First-principles data

cubic AlMn₃ [Fm3̄m]
functional: r2SCAN
unit-cell volume (Z = 4): 235.2 Å³

cubic NbHf₃C₄ [Pm3̄m]
functional: r2SCAN
volume of the unit cell: 97.12 Å³
number of formula units Z: 1

monoclinic Co₂Cu₂Ru₃ [C2/m]
functional: MACE-MPA-0 (machine-learned potential)
cell volume V (14 atoms): 176.7 Å³
volume per atom: 12.62 Å³

thortveitite (Sc₂Si₂O₇)
functional: rigid-ion Morse (force field)
cell volume (22 atoms): 256.5 Å³

monoclinic FeCuCsF₆ [P2₁]
functional: r2SCAN+rVV10
cell volume: 543.6 Å³
number of atoms in the cell: 36
volume per atom: 15.10 Å³

monoclinic Zr₄Ca₃SrO₁₂ [Pm]
functional: PET-MAD-S 1.6 (machine-learned potential)
unit cell volume: 262.8 Å³
number of formula units Z: 1
volume per atom: 13.14 Å³

cubic SnIrMn₂ [F4̄3m]
functional: r2SCAN
remark: not the ground state
volume of the conventional unit cell (Z = 4): 257.4 Å³

monoclinic CoLa₂ [C2/m]
functional: r2SCAN+rVV10
conventional cell volume (12 atoms): 332.8 Å³